First-principles data

At the DFT-r2SCAN level, thallium chlorate (TlClO$_{3}$) (#160) shows a phonon cutoff frequency of 994 cm-1, a highest zone-center longitudinal optical phonon frequency of 994 cm-1, a ⟨ω$_{ph}$⟩ of 341 cm-1, an equivalent Debye temperature for the first phonon frequency moment of 654 K, a largest phonon band gap of 312 cm-1 and a zero-point energy of 63.4 meV per atom.
At the r2SCAN+D3(BJ) level, a sheet of ordered In$_{0.5}$Ga$_{0.5}$Te (#156) (layer count 1) shows an energy of cleavage of 0.24 J m⁻².
According to r2SCAN+U, KMn$_{2}$Ti$_{2}$O$_{7}$ (#44) has a nearest-neighbour bond length d(Ti–O) of 1.76 Å, a nearest-neighbour bond length d(Mn–O) of 1.98 Å and a nearest-neighbour bond length d(K–O) of 2.80 Å.
According to DFT-r2SCAN, ordered Pd$_{3}$In$_{0.5}$Al$_{0.5}$ (#123) (remark: metallic, and in good metals electrons carry most of the heat) has a B/G ratio of 3.97, a speed of longitudinal sound waves of 4.62 km s⁻¹, a v$_{t}$ of 2.01 km s⁻¹, a mean sound speed of 2.27 km s⁻¹, a Debye temp. of 272 K and a minimal lattice thermal conductivity (k$_{min}$) of 0.78 W/(m·K).